Ba1 F6 Mg1 V1 (space group P$\bar{3}$1c) was studied in r2SCAN+U, where its phonon entropy S$_{ph}$(50 K) equals 26.1 J/(mol K), its phonon entropy S$_{ph}$(100 K) equals 72.9 J/(mol K), its phonon entropy S$_{ph}$(200 K) equals 163.8 J/(mol K), its phonon entropy S$_{ph}$(298 K) equals 235.8 J/(mol K), its phonon entropy S$_{ph}$(600 K) equals 379.8 J/(mol K) and its phonon entropy S$_{ph}$(1000 K) equals 491.4 J/(mol K).
Ag2FeSnSe4 (space group Pmn21) was studied in r2SCAN+rVV10, where its phonon entropy S$_{ph}$(50 K) equals 71.2 J/(mol K), its phonon entropy S$_{ph}$(100 K) equals 152.8 J/(mol K), its phonon entropy S$_{ph}$(200 K) equals 268.0 J/(mol K), its phonon entropy S$_{ph}$(298 K) equals 343.2 J/(mol K), its phonon entropy S$_{ph}$(600 K) equals 479.2 J/(mol K) and its phonon entropy S$_{ph}$(1000 K) equals 580.8 J/(mol K). As measured, Ag2FeSnSe4 (phase not stated) has a standard entropy of 334.9 J/(mol K) (298 K, EMF of galvanic cells).
Within r2SCAN+rVV10, Bi1 P1 Sr3 (space group Pnma) is found to have a phonon entropy S$_{ph}$(50 K) of 44.5 J/(mol K), a phonon entropy S$_{ph}$(100 K) of 100.0 J/(mol K), a phonon entropy S$_{ph}$(200 K) of 174.5 J/(mol K), a phonon entropy S$_{ph}$(298 K) of 221.5 J/(mol K), a phonon entropy S$_{ph}$(600 K) of 307.0 J/(mol K) and a phonon entropy S$_{ph}$(1000 K) of 370.5 J/(mol K).
perovskite SrHfS$_3$ was studied in DFT (r2SCAN), where its phonon entropy S$_{ph}$(50 K) equals 19.0 J/(mol K), its phonon entropy S$_{ph}$(100 K) equals 57.5 J/(mol K), its phonon entropy S$_{ph}$(200 K) equals 121.5 J/(mol K), its phonon entropy S$_{ph}$(298 K) equals 166.0 J/(mol K), its phonon entropy S$_{ph}$(600 K) equals 250.0 J/(mol K) and its phonon entropy S$_{ph}$(1000 K) equals 313.0 J/(mol K).
Within r2SCAN+rVV10, Cu1 In1 Mg1 Te3 (space group Cm) is found to have a phonon entropy S$_{ph}$(50 K) of 47.4 J/(mol K), a phonon entropy S$_{ph}$(100 K) of 108.0 J/(mol K), a phonon entropy S$_{ph}$(200 K) of 195.0 J/(mol K), a phonon entropy S$_{ph}$(298 K) of 250.8 J/(mol K), a phonon entropy S$_{ph}$(600 K) of 353.4 J/(mol K) and a phonon entropy S$_{ph}$(1000 K) of 429.0 J/(mol K).
Within DFT (r2SCAN), double perovskite LiLa$_2$ReO$_6$ is found to have a phonon entropy S$_{ph}$(50 K) of 19 J/(mol K), a phonon entropy S$_{ph}$(100 K) of 63 J/(mol K), a phonon entropy S$_{ph}$(200 K) of 152 J/(mol K), a phonon entropy S$_{ph}$(298 K) of 225 J/(mol K), a phonon entropy S$_{ph}$(600 K) of 380 J/(mol K) and a phonon entropy S$_{ph}$(1000 K) of 502 J/(mol K).
Within DFT (r2SCAN), Cs$_2$S$_2$O$_3$·H$_2$O (space group C2/m) is found to have a phonon entropy S$_{ph}$(50 K) of 51 J/(mol K), a phonon entropy S$_{ph}$(100 K) of 115 J/(mol K), a phonon entropy S$_{ph}$(200 K) of 205 J/(mol K), a phonon entropy S$_{ph}$(298 K) of 269 J/(mol K), a phonon entropy S$_{ph}$(600 K) of 403 J/(mol K) and a phonon entropy S$_{ph}$(1000 K) of 514 J/(mol K).
Within DFT (r2SCAN), Cr4 In1 Mg1 Se8 (space group F$\bar{4}$3m) is found to have a phonon entropy S$_{ph}$(50 K) of 48 J/(mol K), a phonon entropy S$_{ph}$(100 K) of 155 J/(mol K), a phonon entropy S$_{ph}$(200 K) of 340 J/(mol K), a phonon entropy S$_{ph}$(298 K) of 466 J/(mol K), a phonon entropy S$_{ph}$(600 K) of 703 J/(mol K) and a phonon entropy S$_{ph}$(1000 K) of 879 J/(mol K).
Cd2Sn2SbP3 (space group C2) was studied in r2SCAN+rVV10, where its phonon entropy S$_{ph}$(50 K) equals 48.0 J/(mol K), its phonon entropy S$_{ph}$(100 K) equals 113.6 J/(mol K), its phonon entropy S$_{ph}$(200 K) equals 216.0 J/(mol K), its phonon entropy S$_{ph}$(298 K) equals 286.4 J/(mol K), its phonon entropy S$_{ph}$(600 K) equals 420.8 J/(mol K) and its phonon entropy S$_{ph}$(1000 K) equals 520.8 J/(mol K).
Br3 Ca1 In1 (space group Cmcm) was studied in r2SCAN+rVV10, where its phonon entropy S$_{ph}$(50 K) equals 59.0 J/(mol K), its phonon entropy S$_{ph}$(100 K) equals 121.0 J/(mol K), its phonon entropy S$_{ph}$(200 K) equals 199.0 J/(mol K), its phonon entropy S$_{ph}$(298 K) equals 247.0 J/(mol K), its phonon entropy S$_{ph}$(600 K) equals 333.0 J/(mol K) and its phonon entropy S$_{ph}$(1000 K) equals 396.5 J/(mol K).
Within DFT (r2SCAN), In1 La3 S6 (space group P2$_1$2$_1$2) is found to have a phonon entropy S$_{ph}$(50 K) of 36 J/(mol K), a phonon entropy S$_{ph}$(100 K) of 112 J/(mol K), a phonon entropy S$_{ph}$(200 K) of 242 J/(mol K), a phonon entropy S$_{ph}$(298 K) of 332 J/(mol K), a phonon entropy S$_{ph}$(600 K) of 500 J/(mol K) and a phonon entropy S$_{ph}$(1000 K) of 626 J/(mol K).
Al1 As1 O4 (space group I$\bar{4}$) was studied in DFT (r2SCAN), where its phonon entropy S$_{ph}$(50 K) equals 10.2 J/(mol K), its phonon entropy S$_{ph}$(100 K) equals 30.0 J/(mol K), its phonon entropy S$_{ph}$(200 K) equals 70.8 J/(mol K), its phonon entropy S$_{ph}$(298 K) equals 105.6 J/(mol K), its phonon entropy S$_{ph}$(600 K) equals 187.2 J/(mol K) and its phonon entropy S$_{ph}$(1000 K) equals 257.4 J/(mol K).
Cu1 Mo1 O6 Te1 (space group P2$_1$2$_1$2) was studied in r2SCAN+rVV10, where its phonon entropy S$_{ph}$(50 K) equals 16.2 J/(mol K), its phonon entropy S$_{ph}$(100 K) equals 54.0 J/(mol K), its phonon entropy S$_{ph}$(200 K) equals 130.5 J/(mol K), its phonon entropy S$_{ph}$(298 K) equals 192.6 J/(mol K), its phonon entropy S$_{ph}$(600 K) equals 325.8 J/(mol K) and its phonon entropy S$_{ph}$(1000 K) equals 434.7 J/(mol K).
RhB (space group P63/mmc) was studied in DFT (r2SCAN), where its phonon entropy S$_{ph}$(50 K) equals 1.8 J/(mol K), its phonon entropy S$_{ph}$(100 K) equals 9.0 J/(mol K), its phonon entropy S$_{ph}$(200 K) equals 25.6 J/(mol K), its phonon entropy S$_{ph}$(298 K) equals 40.0 J/(mol K), its phonon entropy S$_{ph}$(600 K) equals 70.6 J/(mol K) and its phonon entropy S$_{ph}$(1000 K) equals 95.0 J/(mol K).
Within DFT (r2SCAN), Mo1 O6 Sr3 (space group R$\bar{3}$) is found to have a phonon entropy S$_{ph}$(50 K) of 17 J/(mol K), a phonon entropy S$_{ph}$(100 K) of 61 J/(mol K), a phonon entropy S$_{ph}$(200 K) of 151 J/(mol K), a phonon entropy S$_{ph}$(298 K) of 226 J/(mol K), a phonon entropy S$_{ph}$(600 K) of 381 J/(mol K) and a phonon entropy S$_{ph}$(1000 K) of 503 J/(mol K).
Ca3 P4 (space group Fdd2) was studied in DFT (r2SCAN), where its phonon entropy S$_{ph}$(50 K) equals 11.2 J/(mol K), its phonon entropy S$_{ph}$(100 K) equals 51.8 J/(mol K), its phonon entropy S$_{ph}$(200 K) equals 133.7 J/(mol K), its phonon entropy S$_{ph}$(298 K) equals 193.9 J/(mol K), its phonon entropy S$_{ph}$(600 K) equals 309.4 J/(mol K) and its phonon entropy S$_{ph}$(1000 K) equals 397.6 J/(mol K).